crystal & symmetry & system & method & remark & result \\
\hline
Heusler Rh$_{2}$MnPb & - & - & r2SCAN & - & average atomic basin volume of rhodium from Bader analysis 17.7 Å³; average atomic basin volume of manganese from Bader analysis 11.3 Å³; average atomic basin volume of lead from Bader analysis 17.6 Å³ \\
tetragonal Pb$_{3}$CdSe$_{4}$ & I4/mmm, no. 139 & - & SG4 & - & formation energy -0.48 eV atom⁻¹ \\
orthorhombic VNiP & Pnma, no. 62 & - & r2SCAN & - & net magnetization 0.00 μB per atom \\
trigonal Sc$_{2}$HfN$_{3}$ & P$\bar{3}$m1, no. 164 & - & PBEsol & - & electron-phonon resistivity ρ$_{e}$-ph at 300 K in the lowest-resistivity direction (SOC included) 11.47 μΩ·cm; electrical resistivity anisotropy ratio (max/min) including spin-orbit coupling 1.36; ρ$_{ph}$(77 K) from Ziman's formula (SOC included) 0.71 μΩ·cm; phonon-limited temperature coefficient of resistivity α (300 K, SOC included) 0.496 % per K; electron transport lifetime τ$_{tr}$ at 300 K (Drude model, SOC included) 13.4 fs; Drude plasma frequency ω$_{p}$ from PBEsol with SOC 5.40 eV \\
monoclinic HfPt$_{4}$S$_{4}$Se$_{6}$ & C2/m, no. 12 & two-dimensional structure, number of layers: 2 & r2SCAN & - & surface IP 5.65 eV \\
triclinic Fr$_{4}$CuSi$_{2}$O$_{7}$ & P$\bar{1}$, no. 2 & - & r2SCAN shifted to the HSE06 gap & - & zero-frequency electronic refractive index 1.67; high-frequency dielectric constant ε$_{∞}$ 2.80; refractive index at 589 nm 1.69; long-wavelength Δn 0.063; birefringence at a wavelength of 589 nm 0.074; Abbe number V$_{d}$ 48 \\
tetragonal MgGa$_{2}$SnAs$_{4}$ & I$\bar{4}$2m, no. 121 & - & r2SCAN+rVV10 & - & C$_{11}$ 91.0 GPa; C$_{12}$ 49.1 GPa; C$_{13}$ 48.9 GPa; C$_{33}$ 98.0 GPa; C$_{44}$ 42.4 GPa; C$_{66}$ 44.1 GPa \\
tetragonal Y$_{4}$PdAl$_{3}$ & P4/mmm, no. 123 & - & r2SCAN & - & average Y Bader charge 1.43 e; average Pd Bader charge -1.76 e; average Al Bader charge -1.33 e \\
monoclinic Cs$_{2}$MgNp$_{2}$Se$_{6}$ & C2/m, no. 12 & - & r2SCAN+rVV10 shifted to the HSE06 gap & - & computed energy difference ΔE (absorption onset minus band gap) 0.04 eV; E$_{onset}$ (direct absorption, α = 10/μm) 3.18 eV; absorption coefficient at 589 nm from direct transitions 0.00 per μm; ideal solar conversion efficiency of a 0.5 micron thick PV cell without phonon-assisted absorption 13.8 % \\
CsCl-type YSb & Pm-3m & 121Sb Mössbauer spectrum & r2SCAN+rVV10 & - & chemical isomer shift of antimony with respect to InSb 0.45 mm/s; eQV_zz(Sb) 0.00 mm/s \\
rhombohedral HgGa$_{4}$P$_{4}$Se & R3m, no. 160 & Ni incorporated on the Ga sublattice, Wyckoff position 3a (0, 0, 0.59) & HSE06 & - & acceptor ionization energy (−/0) 0.02 eV; (−/0) CTL below the CBM 1.62 eV; (2−/−) CTL above the VBM 1.19 eV; (2−/−) CTL below the CBM 0.44 eV \\
tetragonal Fr$_{2}$TlF$_{4}$ & I4/mmm, no. 139 & - & r2SCAN & - & volume 24.2 Å^3/atom \\
monoclinic HgIn$_{2}$PbBr$_{4}$ & C2/m, no. 12 & - & PBEsol & - & computed lowest direct bandgap 1.327 eV \\
I-42d ZnSnSb2(110) on F-43m TaRuSb(110) & - & - & r2SCAN+rVV10 with HSE06 band edges & - & valence-band edge of ZnSnSb$_{2}$ above that of TaRuSb 0.14 eV; conduction-band edge of ZnSnSb$_{2}$ above that of TaRuSb -0.75 eV \\
ThOs2B2 & Fddd & (111) surface & RPBE & - & RPBE E$_{ads}$(N$_{2}$, molecular) -0.74 eV \\
rhombohedral CdIn$_{4}$P$_{4}$Se & R3m, no. 160 & Mg incorporated on the In sublattice, Wyckoff position 3a (0, 0, 0.59) & HSE06 & - & acceptor ionization energy (−/0) 0.06 eV; (−/0) CTL below the CBM 1.19 eV \\
tetragonal Cu$_{2}$ZnSnSe$_{4}$(100)/spinel ZnCr$_{2}$O$_{4}$(100) junction & - & - & r2SCAN+rVV10 with HSE06 band edges & - & valence-band edge of Cu$_{2}$ZnSnSe$_{4}$ above that of ZnCr$_{2}$O$_{4}$ 1.80 eV; conduction-band edge of Cu$_{2}$ZnSnSe$_{4}$ above that of ZnCr$_{2}$O$_{4}$ -1.70 eV \\
rhombohedral TiMoRe$_{2}$ & R3m, no. 160 & - & r2SCAN & - & density 14.25 g/cm^3; cohesive energy per atom 6.66 eV atom⁻¹; electronic density of states at the Fermi level N(E$_{F}$) 0.428 per eV per atom \\
tetragonal Y$_{5}$In$_{3}$ & I4/mcm, no. 140 & - & r2SCAN & - & formation energy -0.56 eV atom⁻¹ \\
Ba2Mg3F10 & C2/m & S on F's site, site 4i at 0.37 0 0.26 & r2SCAN with HSE06 band edges & further charges may be stable & (2+/3+) CTL above the VBM 2.03 eV; (2+/3+) CTL below the CBM 7.46 eV; (+/2+) CTL above the VBM 2.58 eV; (+/2+) CTL below the CBM 6.90 eV; (0/+) CTL above the VBM 3.17 eV; donor ionization energy (0/+) 6.31 eV \\
rhombohedral CsIF$_{6}$ (cesium hexafluoroiodate(V)) & R$\bar{3}$m, no. 166 & - & PBEsol & doubtful & reciprocal of the direction-averaged inverse hole effective mass 5.238 m_0 \\
orthorhombic Mg$_{2}$CdSe$_{3}$ & Cmc2$_{1}$, no. 36 & - & HSEsol & - & low-frequency dielectric constant 7.4 \\
monoclinic Tl$_{2}$NiI$_{4}$Br$_{2}$ & C2/m, no. 12 & - & HSE06 & - & maximum absolute site-projected moment within Ni spheres 1.57 Bohr magnetons \\
rhombohedral Sc$_{3}$ZrIr$_{4}$ & R$\bar{3}$m, no. 166 & - & r2SCAN & - & hyperbolic window width 0.00 eV; interband ε$_{2}$ averaged over 800–2500 nm 33 \\